r2SCAN run on pyrite-type osmium ditelluride (OsTe2) finished: CV at 50 K = 19.8 J/(mol K), CV at 100 K = 49.2 J/(mol K), CV at 200 K = 66.9 J/(mol K), CV at 298 K = 71.1 J/(mol K), CV at 600 K = 73.8 J/(mol K), CV at 1000 K = 74.4 J/(mol K)
r2SCAN run on tetragonal iron thiogallate (FeGa₂S₄) (I-42m) finished: CV at 50 K = 37.1 J/(mol K), CV at 100 K = 83.3 J/(mol K), CV at 200 K = 136.5 J/(mol K), CV at 298 K = 155.4 J/(mol K), CV at 600 K = 169.4 J/(mol K), CV at 1000 K = 172.9 J/(mol K)
r2SCAN run on monoclinic Sc₄Se₅S (C2/m) finished: CV at 50 K = 69 J/(mol K), CV at 100 K = 157 J/(mol K), CV at 200 K = 218 J/(mol K), CV at 298 K = 234 J/(mol K), CV at 600 K = 246 J/(mol K), CV at 1000 K = 248 J/(mol K)
r2SCAN run on monoclinic silver indium tungsten oxide (AgInW₂O₈) (P2/c) finished: CV at 50 K = 49 J/(mol K), CV at 100 K = 108 J/(mol K), CV at 200 K = 184 J/(mol K), CV at 298 K = 226 J/(mol K), CV at 600 K = 275 J/(mol K), CV at 1000 K = 289 J/(mol K)